[r²SCAN] Hf₂Al₄C₅ (space group R3̄m): E_form = -0.53 eV atom⁻¹
[r2SCAN, on the structure from B3LYP, of the electrons alone, at long wavelengths] MgBeSn2P4 (space group I-4): index of refraction computed with r²SCAN = 3.060, birefringence Δn (r2SCAN) = 0.009